time-dependent r2SCAN gives Cu₃Ru₄O₁₂ in Im3̄, No. 204 an energy loss at the strongest EEL peak by time-dependent density functional theory of 28.5 eV.
time-dependent r2SCAN gives W₂OsIr in Pmm2, No. 25 an energy loss at the strongest EEL peak by time-dependent density functional theory of 28.1 eV.